AcO6RhSb (space group P-31c) by DFT-r2SCAN → √⟨v_F²⟩ 0.61 ×10⁵ m/s